When a Pm-3m Ca$_{3}$SnO (100)/P4$_{2}$/mnm NiF$_{2}$ (100) stack is calculated with r2SCAN+rVV10 with HSE06 band edges, the valence band lineup (film measured from the substrate) is 4.80 eV and the conduction band lineup (film measured from the substrate) is -0.95 eV.
We ran r2SCAN on Sr3Ag4Zn4 [Immm] and found that its average QTAIM atomic volume of Sr is 20.6 Å^3, its average QTAIM atomic volume of Ag is 27.6 Å^3 and its average QTAIM atomic volume of Zn is 23.0 Å^3.
When Y$_{3}$Rh$_{4}$Ga$_{2}$ [C2/m, monoclinic] is calculated with r2SCAN, the incompressibility is 115 GPa.
We ran r2SCAN+U on NaCo2AlF8 [P2/m] and found that its Co 3d orbital occupancy per atom is 7.1, its centre of gravity of the occupied Co 3d states with respect to the top of the valence band is -2.13 eV, its Al 3p orbital occupancy per atom is 0.5, its centre of gravity of the occupied Al 3p states with respect to the top of the valence band is -5.50 eV, its F 2p orbital occupancy per atom is 5.7 and its centre of gravity of the occupied F 2p states with respect to the top of the valence band is -3.96 eV.
When HfTaO3N [P21] is calculated with r2SCAN, the elastic constant C$_{11}$ is 390 GPa, the elastic constant C$_{12}$ is 170 GPa, the elastic constant C$_{13}$ is 130 GPa, the elastic constant C$_{22}$ is 475 GPa, the elastic constant C$_{23}$ is 163 GPa and the elastic constant C$_{33}$ is 402 GPa.
We ran r2SCAN on Ti6Mo2Zn [C2/m] and found that its Ti 3d orbital occupancy per atom is 2.9, its centre of gravity of the occupied Ti 3d states with respect to the Fermi energy is -1.32 eV, its Mo 4d orbital occupancy per atom is 5.6, its centre of gravity of the occupied Mo 4d states with respect to the Fermi energy is -1.90 eV, its Zn 3d orbital occupancy per atom is 9.9 and its centre of gravity of the occupied Zn 3d states with respect to the Fermi energy is -7.08 eV.
We ran PBEsol on YNiC$_{2}$ [Amm2, orthorhombic] and found that its density of states N(E) averaged over approximately E$_{F}$ ± 0.2 eV is 0.319 states/eV per atom and its average Fermi velocity is 3.504 10⁵ m/s.
We ran r2SCAN on CrCoNi [Imm2, orthorhombic] and found that its magnetic moment is 0.00 μB/atom.
When γ-Cu$_{2}$V$_{2}$O$_{7}$ is calculated with r2SCAN, the E$_{form}$ is -1.88 eV per atom.
We ran r2SCAN on La$_{2}$Pd$_{3}$Si$_{2}$ [C2/m, monoclinic] (remark: metallic, and in good metals electrons carry most of the heat) and found that its Pugh's ratio B/G is 2.73, its longitudinal sound velocity v$_{L}$ is 4.32 km s⁻¹, its shear wave velocity is 2.14 km s⁻¹, its Debye velocity is 2.41 km s⁻¹, its Debye characteristic temperature is 263 K and its minimal lattice thermal conductivity (k$_{min}$) is 0.65 W m-1 K-1.
When the H interstitial in KAuSe [Cmcm, orthorhombic] is calculated with HSE06 (remark: further charges may be stable), the (+1/-1) level relative to the valence band maximum is 1.33 eV and the (+1/-1) level's depth below the conduction band minimum is 1.41 eV.
When Fm-3m Al (111) on top of Pmmn Ag$_{3}$Sn (100) is calculated with r2SCAN+rVV10, the work of separation is 1.60 J/m², the smallest cross-interface atomic separation is 2.67 Å and the work function of the film minus that of the substrate is -0.539 eV.
We ran AM05 on pyrite-type SiO2 [Pa-3] (at 1.5 GPa) and found that its softest optical mode frequency at q = 0 (negative if unstable) is 321.6 cm⁻¹, its average ε$_{∞}$ is 4.012, its mean long-wavelength refractive index is 2.003 and its extraordinary minus ordinary refractive index is 0.000. In experiments on SiO2 (amorphous) at ambient pressure, the electronic permittivity is 2.25. In experiments on SiO2 (amorphous, fused quartz) at ambient pressure, the refractive index is 1.47 (approximate). In experiments on SiO2 (quartz (amethyst), P3121) at ambient pressure, the size of the birefringence is 0.009 (single crystal).
When Ag5Sb [Amm2] is calculated with r2SCAN, the electronic density of states N(E$_{F}$) with SO coupling is 0.28 per eV per atom.
We ran SCAN on ordered AlP$_{0.5}$As$_{0.5}$ [R3m, rhombohedral] ((0001) plane strained biaxially by +0.75%) and found that its volume per atom is 21.9 Å^3/atom.
We ran r2SCAN+rVV10 on Ge$_{3}$Bi$_{12}$Si$_{2}$Te$_{19}$ [P31m, trigonal] (middle dopant pair) and found that its lattice parameter a is 7.417 Å, its c is 24.14 Å and its shortest Si–Si distance is 4.282 Å.